Calculated properties

Formula & Symmetry & Case & experiment & Theory & Remark & Mean electron effective mass [m_e] \\
\hline
hexagonal NaU$_{3}$O$_{8}$ & P-62m, hexagonal & - & - & r2SCAN+U & - & 4.70 \\
orthorhombic MgPb$_{2}$S$_{2}$Se & Immm, orthorhombic & - & - & DFT (LDA) & doubtful: the gap is so narrow that the bands may be inverted & 0.21 \\
monoclinic K$_{3}$YU$_{2}$Te$_{6}$ & C2/m, monoclinic & - & - & r2SCAN+rVV10 & - & 0.42 \\
Ca2MgSe3 & Immm & - & - & WC & doubtful & 0.41 \\
monoclinic Se$_{3}$Te$_{2}$ & Cc, monoclinic & +1.2% isotropic strain within the (001) plane & - & rev-vdW-DF2 & - & 0.38 \\
monoclinic Ca$_{2}$ScMoO$_{6}$ & C2/m, monoclinic & - & - & r2SCAN+U & - & 1.10 \\
monoclinic Sr$_{5}$N$_{2}$Se$_{2}$ & C2/m, monoclinic & P = 8 GPa & - & DFT (PBEsol) & doubtful & 0.26 \\
CaS2O5 & C2/c & - & - & vdW-DF & - & 3.78 \\
B1 ZnO & - & uniaxial strain ε = -1.5% along [111] & unstrained ZnO (hexagonal, P63mc): electron mass = 0.27 m_e (300 K) & HSEsol & - & 0.22 \\
tetragonal Al$_{2}$TeS$_{2}$ & I4$_{1}$md, tetragonal & - & - & r2SCAN+rVV10 & - & 0.52 \\
monoclinic MgSiO$_{3}$ & C2/m, monoclinic & - & - & DFT (LDA) & - & 0.43 \\
rhombohedral CsKO & R3m, rhombohedral & - & - & r2SCAN+rVV10 & - & 0.39 \\
Cu4CdHgBr8 & Amm2 & - & - & DFT (PBEsol) & doubtful: the gap is so narrow that the bands may be inverted & 0.14 \\
FeSb2F8 & P-1 & - & - & r2SCAN+U+rVV10 & - & 2.50 \\
orthorhombic BaPbAl$_{4}$O$_{8}$ & Imm2, orthorhombic & - & - & DFT (r2SCAN) & - & 1.30 \\
monoclinic Na$_{2}$MoReO$_{6}$ & P2$_{1}$/c, monoclinic & - & - & r2SCAN+U & - & 2.30 \\